Ba$_2$Co$_2$As$_2$Cl (I4/mmm, #139) was studied in r2SCAN+rVV10 (remark: the magnetic order is undecided), where its magnetic moment per formula unit equals 0.00 μB.
Li(O$_2$)$_4$ (P2/m, #10) was studied in r2SCAN+rVV10, where its magnetic moment per formula unit equals 0.00 μB.
Ba$_3$Mg$_2$Cd$_4$Zn$_6$ (I4/mmm, #139) was studied in r2SCAN, where its magnetic moment per formula unit equals 0.00 μB.
NiTcCl$_6$ (R-3, #148) was studied in r2SCAN+rVV10, where its magnetic moment per formula unit equals 1.00 μB.
Within PBE, KBa4Sb3O (I4/mcm) is found to have a magnetic moment per formula unit of 0.00 μB.
Within r2SCAN, CsLiCd$_5$O$_6$ (Cm, #8) is found to have a magnetic moment per formula unit of 0.00 μB.
PdTi$_8$Ge$_4$Te$_8$ (R-3m, #166) was studied in r2SCAN, where its magnetic moment per formula unit equals 0.00 μB.
Within r2SCAN, Ba$_{24}$BiSc$_{23}$O$_{60}$ (Pm, #6) is found to have a magnetic moment per formula unit of 0.00 μB.
Li4ZrTiN4 (P2) was studied in HSE06, where its magnetic moment per formula unit equals 0.00 μB.
Rb$_2$NbO$_3$ (C2/m, #12) was studied in r2SCAN, where its magnetic moment per formula unit equals 0.00 μB.
Within r2SCAN, CsAgAs2O6 (No. 1) is found to have a magnetic moment per formula unit of 0.00 μB.
CsSnSb (P6$_3$mc, #186) was studied in r2SCAN+rVV10, where its magnetic moment per formula unit equals 0.00 μB.
Fe2CoAl (P4/mmm) was studied in r2SCAN (remark: another spin order may be lower), where its magnetic moment per formula unit equals 6.47 μB.
Within r2SCAN+rVV10, Ba$_2$CaMoO$_6$ (I4/m, #87) is found to have a magnetic moment per formula unit of 0.00 μB.
Sb$_9$Te (R-3m, #166) was studied in r2SCAN+rVV10, where its magnetic moment per formula unit equals 0.00 μB.
Ca$_2$CuGa (P2$_1$/m, #11) was studied in r2SCAN+rVV10, where its magnetic moment per formula unit equals 0.00 μB.